Simulation summary

Formula, Space group, Method, Result
Tl2WF7, Cc, r²SCAN+U, E_above_hull 0.0 meV per atom; calculated density 7.18 g/cc
monoclinic ThTlF5, P2_1/c, r2SCAN meta-GGA, electron DOS mass m_de 7.2 m0; effective density of states at the conduction band edge at 300 K 4.9e+20 cm⁻³; energy difference between the first and second conduction bands 0.00 eV; hole eff. mass 6.5 m0; effective hole mass for density of states calculations 7.8 m0; effective density of states for holes at T = 300 K 5.5e+20 cm⁻³
hexagonal Cu3Mg2Ca, P6_3/mmc, r2SCAN meta-GGA, magnitude of the Mg quadrupole coupling constant 4.97 MHz; highest-frequency Mg NQR line 1.49 MHz
orthorhombic Ni4PtMn, Cmmm, HSE12s, net spin moment 1.44 μ_B/atom